[DFT-r2SCAN] Bi2SrO6 [#162], +4.5% (10-10) biaxial strain, out-of-plane dimension fixed: energy relative to the unstrained cell = 32.47 meV/atom, mean in-plane stress, positive in tension = 6.497 GPa
[DFT-PBEsol] baddeleyite TiO2, ε = +3% along [010], all other strain components zero: energy relative to the unstrained cell = 9.557 meV/atom, uniaxial stress, positive in tension = 10.70 GPa
[DFT-PBEsol] α-SnWO4, under biaxial strain of +1% in the (001) plane: energy relative to the unstrained cell = 1.265 meV/atom, mean in-plane stress, positive in tension = 1.441 GPa
[SCAN+rVV10] Bi2O2Se [#139], under biaxial strain of -3% in the (110) plane: energy relative to the unstrained cell = 20.51 meV/atom, mean in-plane stress, positive in tension = -6.180 GPa
[PET-MAD-S 1.6 (machine-learned potential)] bcc Cr, under biaxial strain of -0.5% in the (001) plane: energy relative to the unstrained cell = 0.731 meV/atom, mean in-plane stress, positive in tension = -2.115 GPa
[PET-MAD-S 1.6 (machine-learned potential)] MoAs2 [C2/m], +0.8% biaxial strain in the (001) plane: energy relative to the unstrained cell = 1.769 meV/atom, mean in-plane stress, positive in tension = 1.971 GPa
[SevenNet-l3i5+D3(BJ) (machine-learned potential)] rhombohedral WS2, +1% uniaxial deformation along [1-100]: energy relative to the unstrained cell = 0.871 meV/atom, uniaxial stress, positive in tension = 1.606 GPa
[MACE-MPA-0 (machine-learned potential)] chalcopyrite AlCuS2 [#122], +2% (110) biaxial strain, out-of-plane dimension fixed: energy relative to the unstrained cell = 8.356 meV/atom, mean in-plane stress, positive in tension = 3.397 GPa